First-principles data

## 4H-silicon carbide, substitutional Cl on the C site next to a C-site vacancy
DFT (r2SCAN) results
charge-state transition level (3+/2+) referenced to the VBM: 0.58 eV

## Sr2RhTaO6 [I4/m], Rh on Sr's site
r2SCAN with HSE06 band edges results
charge-state transition level (1+/0) referenced to the VBM: 1.05 eV
charge-state transition level (1+/0) under the CBM: 1.97 eV
charge-state transition level (0/1−) referenced to the VBM: 2.28 eV
charge-state transition level (0/1−) under the CBM: 0.74 eV
charge-state transition level (1−/2−) referenced to the VBM: 2.65 eV
charge-state transition level (1−/2−) under the CBM: 0.37 eV